First-principles data

DFT-r2SCAN gives InCd₂PN₄ (space group No. 31) (remark: doubtful) a static dielectric constant ε0 of 11.8. r2SCAN+rVV10 shifted to the HSE06 gap gives TiCrRb₂S₄ (space group No. 70) a n(0) of 2.14, a high-frequency dielectric constant of 4.58, a refractive index n (λ = 589 nm) of 2.21, a birefringence Δn at long wavelengths of 0.358, a birefringence Δn at 589 nm of 0.470 and a direct optical absorption onset E_onset at 1 μm⁻¹ of 1.74 eV. HISS predicts that Ag2CdSnSe4 (space group Pm) has a theoretical bandgap energy of 0.44 eV. DFT-r2SCAN gives MgAl2GeN4 (space group I-42m) an average partial charge on magnesium by Bader partitioning of 1.69 e, an average partial charge on aluminum by Bader partitioning of 2.48 e, an average partial charge on germanium by Bader partitioning of 2.03 e and an average partial charge on nitrogen by Bader partitioning of -2.17 e. DFT-r2SCAN gives Ag₅Ti₃Sr (space group No. 11) a magnetization M of 0.00 μB/atom. r2SCAN+U predicts that Ti₄O₅ (space group No. 87) has an energy above the lowest-energy combination of other phases of 14 meV atom⁻¹. r2SCAN+U gives Mn₃Ba₅O₁₂Cl (space group No. 176) a me* (DOS) of 4.5 m_0, a Nc at 300 K of 2.4e+20 cm⁻³, a splitting between the lowest CB and the next like-spin CB of 0.01 eV, a spin splitting between the conduction band edges of 0.05 eV, a mh* of 9.0 m_0 and an effective hole mass for density of states calculations of 6.2 m_0. DFT-r2SCAN predicts that ZrCu2Si2 (space group I4/mmm) has a theoretical bandgap energy of 0.00 eV. DFT-r2SCAN gives LiPSe₂ (space group No. 9) a formation energy from the elements of -0.60 eV per atom. DFT-r2SCAN gives LiInRh4O8 (space group F-43m) an average partial charge on lithium by Bader partitioning of 0.91 e, an average partial charge on indium by Bader partitioning of 1.87 e, an average partial charge on rhodium by Bader partitioning of 1.36 e and an average partial charge on oxygen by Bader partitioning of -1.02 e. r2SCAN+SOC gives SnZrMoSe6 (space group P3m1) an electronic density of states near the Fermi level (within about 0.2 eV) of 0.229 states/eV per atom. DFT-r2SCAN predicts that CuHoGe (space group No. 194) has an absorption cross section per unit volume of a small sphere in water from 400 to 700 nm of 21 μm²/μm³ and an absorption cross section per unit volume of a small sphere in water from 700 to 1350 nm of 3.9 μm²/μm³. r2SCAN+rVV10 gives ZnBa₂Si₂S₇ (space group No. 15) an elastic constant C11 of 90.6 GPa, an elastic constant C12 of 25.1 GPa, an elastic constant C13 of 30.5 GPa, an elastic constant C22 of 70.6 GPa, an elastic constant C23 of 23.6 GPa and an elastic constant C33 of 83.2 GPa. DFT-r2SCAN gives HfTa3V8 (space group P3m1) an ε2 at 3 eV excluding the intraband (Drude) term of 20 and an ε2 at 5 eV excluding the intraband (Drude) term of 12. DFT-PBEsol gives A15 AuTa₃ an electronic density of states near the Fermi level (within about 0.2 eV) of 1.469 states/eV per atom. MS-B86bl predicts that a neutral missing lanthanum atom in AlLa₂SrO (space group No. 123) (calculated in a cell of 30 atoms) has an electronic density of states near the Fermi level (within about 0.4 eV) of 0.525 states/eV per atom. DFT-PBEsol predicts that Pd₂HfSr (space group No. 123) has an electronic density of states near the Fermi level (within about 0.2 eV) of 0.594 states/eV per atom, a mean Fermi velocity ⟨vF⟩ of 4.647 10⁵ m/s, a Hill shear modulus of 33.82 GPa, a VRH-averaged elastic modulus E of 89.43 GPa, an elastic stiffness constant C11 of 135.2 GPa and an elastic stiffness constant C12 of 71.18 GPa. DFT-HSE06 predicts that IrSr₃O₆ (space group No. 148) has a theoretical bandgap energy of 2.18 eV. r2SCAN+SOC gives Ca₅Sr₄Ba₄ (space group No. 2) an electronic density of states near the Fermi level (within about 0.4 eV) of 1.389 states/eV per atom. DFT-r2SCAN predicts that SrSc2S4 (space group Cmcm) has a modulus of the scandium nuclear quadrupole coupling e²Qq/h of 14.5 MHz and a frequency of the uppermost Sc NQR line of 3.06 MHz. DFT-r2SCAN predicts that RhYbSr₃O₆ (space group No. 167) (at a temperature of 600 K) has a 3rd-order/2nd-order force ratio in percent for thermal displacements with classical statistics of 20, a four-phonon scattering as a percentage of all scattering of heat-carrying phonons of 8 and a Wigner coherence term as a percentage of total κL of 18. DFT-r2SCAN predicts that Ti₃C₂As (space group No. 194) has a cell volume per atom of 12.2 Å³/atom. DFT-r2SCAN predicts that IrSrSiN (space group No. 129) has a cell volume per atom of 16.9 Å³/atom. DFT-r2SCAN predicts that VRaS₃ (space group No. 36) has a magnetization M of 0.20 μB/atom.